DFT results

Calculations on AlAs2B3N2 (#35) with GFN1-xTB (tight binding) (remark: doubtful: it relaxed to a cell whose proportions differ from the given one's by over 8%) yield a conventional cell volume (Z = 2) of 173.0 Å³.
Calculations on CaCdMg2Te4 (#139) with DFT-LDA yield a conventional cell volume of 431.2 Å³, a number of formula units Z of 2 and a volume per atom of 26.95 Å³.
Calculations on AlCCrMo (#186) with DFT-LDA yield a conventional cell volume of 94.04 Å³ and a number of formula units Z of 2.
With HSE06 hybrid DFT, we obtain for GaTiZn (#187) a conventional cell volume (3 atoms) of 45.55 Å³ and a volume per atom of 15.18 Å³.
With r2SCAN meta-GGA, we obtain for H4ScV (#141) a conventional cell volume (Z = 4) of 185.3 Å³.
With DFT (PBEsol), we obtain for Mo2O8TiV (#2) a conventional cell volume (12 atoms) of 125.6 Å³.
With PET-MAD-S 1.6 (machine-learned potential), we obtain for B4C4CaSr (#97) a conventional cell volume of 225.2 Å³ and a number of formula units Z of 2.
With r2SCAN meta-GGA, we obtain for Nb2Sr (#227) a conventional cell volume of 599.8 Å³ and a number of atoms in the cell of 24.
With PET-OMAD-S (machine-learned potential), we obtain for BaSrMo2O8 (Pm) a conventional cell volume of 194.0 Å³ and a number of formula units Z of 1.
With r2SCAN+rVV10, we obtain for ZrIrPtNi (Pmmm) a conventional cell volume of 59.34 Å³ and a number of atoms in the cell of 4.
With r2SCAN meta-GGA, we obtain for F13Na2Rh2 (#1) a conventional cell volume (17 atoms) of 250.2 Å³.
With PET-MAD-S 1.6 (machine-learned potential), we obtain for ZnSe (zinc(II) selenide) (#136) a conventional cell volume of 191.2 Å³ and a number of atoms in the cell of 8.
Calculations on NiCuSn2 (P-3m1) with HSE06 hybrid DFT yield a conventional cell volume of 71.17 Å³ and a number of atoms in the cell of 4.
Calculations on Ge3RuSr (#194) with PET-OMat-S (machine-learned potential) yield a conventional cell volume of 198.6 Å³ and a number of atoms in the cell of 10.
Calculations on AlAsInP (#156) with r2SCAN meta-GGA yield a conventional cell volume of 96.94 Å³ and a number of formula units Z of 1.
With r2SCAN+rVV10, we obtain for Br7CaNa5 (#63) a conventional cell volume (52 atoms) of 1379 Å³.